Calculated properties

Q: What does GGA-PBEsol give for Pt3V2 in I4/mmm?
A: The B0 is 270 GPa.

Q: What does r2SCAN meta-GGA give for CuRuYLa in F-43m?
A: The B0 is 86 GPa.